DFT-r2SCAN predicts that Cr2V (space group Fd-3m, #227) has a cell volume V of 294.0 Å³ and a number of formula units Z of 8.